scandium bismuth oxide ScBiO4 (P2/c, No. 13), (001)-oriented surface, 5.3 Å thick by HISS -> valence band maximum below the vacuum level 8.83 eV
silver antimony disulfide (Pnma, No. 62), (100)-oriented surface, 12.3 Å thick by EV93 -> valence band maximum below the vacuum level 5.13 eV